Calculated properties

At the r2SCAN+rVV10 level, ordered Rb₀.₅Li₀.₅Br in Cmcm shows a cell volume of 490.4 Å³ and a number of atoms in the cell of 16.